Q: What does r²SCAN give for CaTiVIr2 (space group I-4m2)?
A: The unit cell volume (Z = 2) is 186.9 Å³ and the volume per atom is 18.69 Å³.

Q: What does PBE+D3 give for Ag1 I3 K1 Na1 (space group Pmm2, #25)?
A: The cell volume V is 237.5 Å³ and the number of formula units Z is 1.